DFT results

Calculations on a (331)-oriented ZrWTc$_2$ surface [Fm$\bar{3}$m] with DFT (r2SCAN) yield a WF of 3.99 eV. Calculations on a (01$\bar{1}$2)-oriented CaVO$_3$ surface [R$\bar{3}$c] (O-terminated, with V beneath) with DFT (r2SCAN) yield a WF of 4.29 eV. With DFT (r2SCAN), we obtain for the (110) surface of Mn2CoGa [P42/mnm] a WF of 4.05 eV. With DFT (r2SCAN), we obtain for the (001) surface of Y2PdGa [P21/m] (ending in Y over Ga) a WF of 2.65 eV. Calculations on the (103) surface of ZrTiMo [Imma] with DFT (r2SCAN) yield a WF of 3.69 eV. Calculations on a (100)-oriented PtPdZn$_4$ surface [C2/m] (12.2 Å thin film) with DFT (r2SCAN) (remark: doubtful) yield a WF of 3.93 eV. With r2SCAN+rVV10, we obtain for a (01$\bar{1}$2)-oriented BiInTe$_2$ surface [R3m] (terminated by a half layer of In, with Te beneath) a WF of 4.15 eV. With DFT (r2SCAN), we obtain for a (12$\bar{3}$2)-oriented RuSi$_7$ surface [R$\bar{3}$] a WF of 4.70 eV. Calculations on the (110) surface of SrMg4Ge2 [P42/mnm] (ending in 2 Mg over Mg2Ge) with DFT (r2SCAN) yield a WF of 3.30 eV. With DFT (LDA), we obtain for a (110)-oriented CsCl-type YRh surface a WF of 3.83 eV. Calculations on a (0001)-oriented Mn$_5$Ge$_3$ surface [P6$_3$/mcm] with DFT (r2SCAN) yield a WF of 3.99 eV. Calculations on a (110)-oriented film of ZrPd$_2$In (roughly 7 Å in thickness, outermost In sites occupied by Al) with DFT (LDA) yield a WF of 4.18 eV. With DFT (r2SCAN), we obtain for a (100)-oriented NbSn$_2$ surface [I4/mmm] (9.1 Å thin film) a WF of 4.39 eV. Calculations on a (110)-oriented Sr$_3$MgIn$_2$ surface [P4/mmm] (11.5 Å thin film) with vdW-DF-cx yield a WF of 1.88 eV. With DFT (r2SCAN), we obtain for a (111)-oriented TaFeRu$_2$ surface [Fm$\bar{3}$m] (terminated by a half layer of Fe, with Ru beneath) a WF of 4.22 eV. Calculations on a (211)-oriented HfGe surface [Pnma] with DFT-PBEsol yield a WF of 3.96 eV.